| crystal | method | remark | n (λ = 633 nm) |
|---|---|---|---|
| Zn0.63In0.37O1.185 glass | r2SCAN with HSE06's shift | a learned potential made the glass | 2.157 |
| In0.85Sn0.15O1.575 glass | r2SCAN with HSE06's shift | a learned potential made the glass | 2.156 |